Computed values

Task: estimate the MEAM (force field) result for CoPd intermetallic [No. 194].
Answer: volume of the conventional unit cell 52.64 Å³ and number of formula units Z 2

Task: estimate the HISS result for HfNb2 intermetallic [No. 63].
Answer: unit cell volume 234.0 Å³ and number of formula units Z 4

Task: estimate the PBE result for lanthanum scandium yttrium oxide (LaScY2O6) [No. 146].
Answer: volume of the unit cell (hexagonal axes) 441.3 Å³ and number of formula units Z 3

Q: What does MACE-MPA-0 (machine-learned potential) give for SrCaZr2O6 [P4/mmm]?
A: The volume of the conventional unit cell is 145.9 Å³ and the number of formula units Z is 1.

Q: What does PBEsol give for thortveitite-type Sc2Si2O7?
A: The unit cell volume is 253.0 Å³ and the number of formula units Z is 2.

Task: estimate the SevenNet-l3i5 (machine-learned potential) result for RuNi2Al3 intermetallic [No. 123].
Answer: cell volume 76.04 Å³ and number of formula units Z 1

Q: What does r2SCAN+rVV10 give for Ca3 Ne1 O4 Tl2 [No. 164]?
A: The unit cell volume (10 atoms) is 175.6 Å³ and the volume per atom is 17.56 Å³.

Task: estimate the LDA result for cubic CaF2.
Answer: cell volume V 150.9 Å³ and number of atoms in the cell 12

Task: estimate the PBE result for Ba3HfTi2O9 [Amm2].
Answer: conventional cell volume (Z = 2) 411.0 Å³

Q: What does r2SCAN give for wurtzite ZnO [No. 186]?
A: The conventional cell volume (Z = 2) is 47.53 Å³ and the volume per atom is 11.88 Å³.

Q: What does r2SCAN give for radium tantalum oxide (Ra5Ta4O15) [No. 164]?
A: The cell volume V (24 atoms) is 361.9 Å³ and the volume per atom is 15.08 Å³.

Q: What does PBEsol give for lithium tantalum oxide (LiTaO3) [No. 65]?
A: The unit cell volume is 255.1 Å³ and the number of atoms in the cell is 20.

Q: What does vdW-DF3-opt1 give for Ag2 Cu1 Ni1 Ti2 Zn2 [No. 115]?
A: The cell volume V (8 atoms) is 113.9 Å³ and the volume per atom is 14.24 Å³.

Q: What does r2SCAN give for Al6 C8 Mg3 Si2 [No. 14]?
A: The cell volume V is 840.6 Å³ and the number of atoms in the cell is 76.

Q: What does PBE give for TaAl [P4/mmm]?
A: The conventional cell volume (2 atoms) is 33.66 Å³ and the volume per atom is 16.83 Å³.

Q: What does PBEsol give for ZnAl5 intermetallic [No. 65]?
A: The conventional cell volume (12 atoms) is 190.7 Å³ and the volume per atom is 15.89 Å³.

Q: What does PET-OMat-S (machine-learned potential) give for BaAg2Pd intermetallic [No. 63]?
A: The cell volume is 411.5 Å³, the number of formula units Z is 4 and the volume per atom is 25.72 Å³.

Task: estimate the r2SCAN+D3(BJ) result for Br1 Cl1 Hf1 S2 [No. 1].
Answer: conventional cell volume 249.3 Å³, number of formula units Z 2 and volume per atom 24.93 Å³

Task: estimate the PET-OMAD-S+D3(BJ) (machine-learned potential) result for bismuth aluminum telluride (BiAlTe3) [No. 11].
Answer: conventional cell volume (10 atoms) 327.5 Å³

Task: estimate the PBEsol result for strontium cobalt oxide (Sr3Co2O6) [No. 139].
Answer: unit cell volume 279.6 Å³ and number of atoms in the cell 22

Task: estimate the r2SCAN result for Cd3Zn intermetallic [No. 194].
Answer: cell volume (8 atoms) 162.2 Å³ and volume per atom 20.28 Å³

Task: estimate the HSE06 result for Cs2RhF5 [P4/mmm].
Answer: cell volume 180.2 Å³, number of formula units Z 1 and volume per atom 22.53 Å³

Q: What does SevenNet-l3i5 (machine-learned potential) give for CoRhPtAl4 intermetallic [No. 12]?
A: The volume of the unit cell is 403.0 Å³ and the number of atoms in the cell is 28.

Task: estimate the HSE06 result for HfS [I41md].
Answer: volume of the unit cell (8 atoms) 134.2 Å³

Q: What does OFR2 give for MoPt2-type WPt2?
A: The cell volume (Z = 2) is 90.27 Å³ and the volume per atom is 15.04 Å³.

Q: What does r2SCAN give for Ge3 Ni11 Si3 [No. 31]?
A: The unit-cell volume (Z = 2) is 389.3 Å³ and the volume per atom is 11.45 Å³.

Q: What does rev-vdW-DF2 give for 1T-PtTe2?
A: The volume of the conventional unit cell (Z = 1) is 75.33 Å³.

Q: What does r2SCAN give for calcium lutetium fluoride (CaLuF5) [No. 15]?
A: The cell volume V (Z = 4) is 342.7 Å³ and the volume per atom is 12.24 Å³.

Task: estimate the r2SCAN result for barium hafnium niobium telluride (Ba2HfNbTe6) [No. 2].
Answer: unit cell volume 1396 Å³ and number of atoms in the cell 40

Q: What does MACE-MPA-0 (machine-learned potential) give for niobium boride (NbB2) [No. 166]?
A: The cell volume (hexagonal axes, 18 atoms) is 179.7 Å³ and the volume per atom is 9.982 Å³.

Q: What does HISS give for FePd3Ni4 intermetallic [No. 139]?
A: The unit cell volume is 216.7 Å³ and the number of formula units Z is 2.

Task: estimate the r2SCAN result for Cu24 Mo3 Pd1 Se32 Ti4 [No. 121].
Answer: cell volume V 2810 Å³ and number of formula units Z 2